crystal	space group	case	method	result
BeCdHg2Te4	P-42m	-	PET-OMAD-S+D3(BJ) (machine-learned potential)	min. optical phonon freq. at Γ (imag. as negative) 12.48 cm-1; κl,avg (300 K) 1.183 W/m-K; κph(300 K) perpendicular to the c axis 1.237 W/m-K; lattice thermal conductivity in the c direction at 300 K 1.076 W/m-K; directionally averaged lattice thermal conductivity at 300 K without isotope scattering 1.188 W/m-K
yttrium cobalt telluride Y5Co2Te	I4/mcm, tetragonal	-	r2SCAN meta-GGA	DOS at the Fermi level (SOC included) 0.60 per eV per atom
thorium ruthenium germanide ThRu2Ge2	I4/mmm, tetragonal	(103) face	r2SCAN meta-GGA	work function Φ 4.09 eV
Hf6NbRh5	Immm	-	r2SCAN meta-GGA	ratio of absorption cross-section to particle volume for a small sphere suspended in water at wavelengths of 400 to 700 nm 16 μm²/μm³; ratio of absorption cross-section to particle volume for a small sphere suspended in water at wavelengths of 700 to 1350 nm 4.6 μm²/μm³